Cl6 Na1 Rb2 Tm1 (Fm-3m) by r2SCAN+rVV10 -> mean Bader charge (Rb) 0.90 e, mean Bader charge (Na) 0.88 e, mean Bader charge (Tm) 2.12 e, mean Bader charge (Cl) -0.80 e
Ga1 In1 Mg1 Y1 (Pmmm) by DFT (r2SCAN) (remark: metallic, and in good metals electrons carry most of the heat) -> bulk over shear modulus 1.29, longitudinal sound speed 4.76 km/s, transverse sound speed 2.94 km/s, mean sound speed 3.24 km/s, Debye temperature 344 K, minimum lattice thermal conductivity 0.75 W/(m K)
Pt4 Si3 Sr2 Zn1 (P-4m2) by DFT (r2SCAN) -> colour CIELAB (L*) 78, colour CIELAB (a*) 2, colour CIELAB (b*) 2, colour CIELAB (C*) 3
Nb1 V1 W1 (Cmme) by DFT (r2SCAN) -> states at Fermi level with spin-orbit coupling 0.93 per eV per atom, cohesive energy with spin-orbit coupling 6.21 eV/atom
Sc5Si3 (I4/mcm), (101) surface, 11.9 Å film by r2SCAN+rVV10 -> surface energy 1.53 J/m²
holmium(III) sulfide (Pnma) by hybrid DFT (HSE06) (remark: 4f levels left out) -> computed least direct gap 1.35 eV [experiment: Ho2S3 (monoclinic, P21/m): band gap = 2.58 eV]
VW8 (I4/mmm), (110) surface, 19.9 Å film by DFT (r2SCAN) -> work function 4.82 eV
ZrTa5C6 (C2/m) by DFT (r2SCAN) -> mean Bader basin volume (Zr) 10.6 Å³, mean Bader basin volume (Ta) 10.9 Å³, mean Bader basin volume (C) 11.9 Å³
rubidium dibromoiodide (R-3m), constrained to the KIBr2 lattice by hybrid DFT (HSE06) -> mean electron mass 0.65 electron masses
Co3 Ga1 Ti2 (P-3m1) by DFT (r2SCAN) -> mean Bader charge (Ti) 1.36 e, mean Bader charge (Co) -0.89 e, mean Bader charge (Ga) -0.05 e
glassy Ge0.28Sb0.4Te0.32 by r2SCAN+rVV10 (remark: a learned potential made the glass) -> density 5.852 g/cm³, Young's modulus 32.004 GPa, mean coordination 3.113, mean bond length 2.770 Å, formation energy 0.092 eV/atom
chalcopyrite-type CuPN2 by PET-OMAD-S (machine-learned potential) (remark: without LO-TO splitting) -> top optical phonon 959 cm⁻¹